First-principles data

[PET-OMat-S (machine-learned potential)] (100) PdLaGeP surface (space group P4/nmm), 12.5 Å thick film: surface energy = 1.05 J/m2
[DFT-r2SCAN] (11-2) Ga3PdDy2 surface (space group Cm): surface energy = 1.19 J/m2
[DFT-r2SCAN] (201) Hf3YN4 surface (space group C2/m): surface energy = 1.87 J/m2
[DFT-r2SCAN] (101) Ir3Y5 surface (space group P4/ncc): surface energy = 1.28 J/m2
[DFT-r2SCAN] (201) WP3 surface (space group Pnma): surface energy = 1.11 J/m2
[DFT-r2SCAN] (100) Ni2PtFe3 surface (space group Pmma), 3.6 Å thick film (remark: doubtful: it includes the strain energy of another functional's geometry): surface energy = 2.38 J/m2
[DFT-r2SCAN] (010) BiLaCaSrO6 surface (space group Pc), outermost layer O, subsurface O and SrO: surface energy = 1.07 J/m2
[BEEF-vdW] (100) NbTi2Ge2 surface (space group P4/mbm), 13.6 Å thick film: surface energy = 2.26 J/m2
[r2SCAN+rVV10] (121) Pt3CuO4 surface (space group Pmna): surface energy = 1.48 J/m2
[mBEEF] CdHgSe2 (space group Cm), (010) surface, 10.8 Å film (remark: doubtful: it includes the strain energy of another functional's geometry): surface energy = 0.22 J/m2
[r2SCAN+rVV10] (011) Al2BaTe4 surface (space group P2/m): surface energy = 0.44 J/m2
[WC] CoPd (space group P-3m1), (10-10) surface, 4.6 Å film (remark: doubtful: it includes the strain energy of another functional's geometry): surface energy = 2.25 J/m2
[DFT-r2SCAN] (101) Ta5Ge3 surface (space group I4/mcm): surface energy = 2.34 J/m2
[r2SCAN+rVV10] Cd6ZnSb2Te4 (space group P21/c), (001) surface: surface energy = 0.47 J/m2
[r2SCAN+rVV10] (010) NbSe2 surface (space group Pmmn): surface energy = 0.21 J/m2
[r2SCAN+U] (100) CrBa2O4 surface (space group Pnma), outermost layer Ba, subsurface 3 O, Cr and BaO: surface energy = 0.80 J/m2
[DFT-r2SCAN] (10-10) Cu2YbLiP2 surface (space group P-3m1), outermost layer a half layer of LiYb, subsurface CuP: surface energy = 1.30 J/m2
[DFT-r2SCAN] (001) MnCrAs surface (space group P4/nmm), outermost layer Mn, subsurface As: surface energy = 0.83 J/m2
[DFT-r2SCAN] (10-14) IrAgF6 surface (space group R-3), outermost layer F, subsurface F: surface energy = 0.25 J/m2
[DFT-r2SCAN] (110) Mg4P6ON12 surface (space group I-43m) (remark: may be polar): surface energy = 2.32 J/m2
[DFT-HSE06] (110) ZnZr4Hf surface (space group P4/mmm), 4.4 Å thick film (remark: doubtful: it includes the strain energy of another functional's geometry): surface energy = 1.52 J/m2
[DFT-r2SCAN] (101) In2Cu2Se3S surface (space group C2): surface energy = 0.48 J/m2
[DFT-r2SCAN] (011) AlGaO3 surface (space group Pna21) (remark: may be polar): surface energy = 1.46 J/m2
[r2SCAN+D4] P (space group C2/m), (100) surface: surface energy = 0.11 J/m2
[DFT-r2SCAN] (100) MgNa2Cl4 surface (space group Pbam), outermost layer Cl, subsurface Cl and Na: surface energy = 0.37 J/m2
[DFT-PBEsol] (130) TaLi3O4 surface (space group C2/m): surface energy = 0.99 J/m2
[DFT-r2SCAN] (110) chalcopyrite AlCuS2 surface: surface energy = 0.64 J/m2
[r2SCAN+rVV10] (30-32) GaMg6Ge2 surface (space group P-62m): surface energy = 0.93 J/m2
[DFT-r2SCAN] (211) HfMgO3 surface (space group I4/mcm) (remark: perhaps lowered by a distortion): surface energy = 0.28 J/m2
[DFT-PBEsol] (111) Ga2Ru3MnMoTi surface (space group Cmme): surface energy = 2.45 J/m2
[DFT-r2SCAN] (101) Zr3P surface (space group I-4): surface energy = 1.84 J/m2
[DFT-r2SCAN] BaAuH (space group P4/nmm), (102) surface (remark: perhaps lowered by a distortion): surface energy = 0.44 J/m2